Calculations on FrTl2NbSe2S2 (space group Fmm2) with PBEsol+SOC (remark: doubtful: it includes the strain energy of another functional's geometry) yield an alloy formation enthalpy from the I-42m parent compounds FrTl<sub>2</sub>NbS<sub>4</sub> and FrTl<sub>2</sub>NbSe<sub>4</sub> of -13.18 meV/atom.